When the (0001) surface of K3Na(SO4)2 (P-3m1) (ending in half a plane of K over O) is calculated with DFT (r2SCAN), the outward shift δz of outer K atoms with respect to mid-slab is -0.21 Å.
We ran DFT (r2SCAN) on CsRe3S4Br2 (P21/c) and found that its r2SCAN band gap without spin-orbit coupling is 2.05 eV.
We ran HSE06 + spin-orbit coupling on CB electrons in AgInTe$_{2}$ (No. 33) and found that its maximum S²σ/τ at 300 K is 1.1 ×10¹⁰ W/(m K² s), its maximum S²σ/τ at 600 K is 3.0 ×10¹⁰ W/(m K² s) and its maximum S²σ/τ at 900 K is 5.7 ×10¹⁰ W/(m K² s).
We ran hybrid DFT (HSE06) on Tl$_{2}$LaNpSe$_{4}$ (No. 10) and found that its calculated bandgap is 2.0 eV.
We ran r2SCAN+U on Ba$_{3}$CoTa$_{2}$O$_{9}$ (No. 164) and found that its root-mean-square displacement of Ba along one axis at 298 K is 0.076 Å, its root-mean-square displacement of Co along one axis at 298 K is 0.068 Å, its root-mean-square displacement of Ta along one axis at 298 K is 0.054 Å and its root-mean-square displacement of O along one axis at 298 K is 0.083 Å.
We ran DFT (r2SCAN) on Ga$_{14}$AlSn (No. 123) and found that its free-carrier plasma frequency is 10.44 eV, its v$_{F}$,rms is 14.4 ×10⁵ m/s, its resistivity–mean free path product (ρλ) is 6.89 ×10⁻¹⁶ Ω m², its lowest plasma frequency ω$_{p}$ is 10.20 eV, its maximum Drude plasma frequency is 10.92 eV and its product of bulk resistivity and mean free path (ρ$_{0λ}$) along the optimal axis is 6.36 ×10⁻¹⁶ Ω m².
We ran DFT (PBEsol) on AgAuCuSbTe$_{4}$ (No. 16) and found that its E$_{form}$ is 0.0 eV per atom.
We ran r2SCAN+rVV10 on Lu$_{2}$Cu$_{2}$SrPbSe$_{6}$ (No. 38) and found that its calculated bandgap is 1.6 eV.